Simulation summary

r²SCAN gives MgLa2Y in C2/m a cell volume V of 527.6 Å³ and a number of formula units Z of 4.
r²SCAN gives KMgSb in P4/nmm a cell volume V (Z = 2) of 191.7 Å³.
GGA-PBEsol gives PbSi3C3Sn in Pm a cell volume V (8 atoms) of 125.7 Å³.
r²SCAN predicts that Mg3V2O8 in Cmce has a cell volume V of 572.0 Å³ and a number of atoms in the cell of 52.
GGA-PBE predicts that Pb2FeH6 in Fm-3m has a cell volume V of 406.2 Å³ and a number of atoms in the cell of 36.
GGA-PBE gives Ho3Au3Sb4 in I-43d a cell volume V of 974.0 Å³, a number of atoms in the cell of 40 and a volume per atom of 24.35 Å³.
PET-OMat-S+D3(BJ) (machine-learned potential) predicts that In2AsSb in P3m1 has a cell volume V of 381.4 Å³ and a number of formula units Z of 3.
optB88-vdW gives In6Sb5Bi in P-4m2 a cell volume V (Z = 1) of 451.6 Å³.